At the r2SCAN level, tetragonal FeCsO$_2$ in #122 shows a lowest q = 0 optical vibrational frequency among the two magnetically ordered states of -99 cm⁻¹.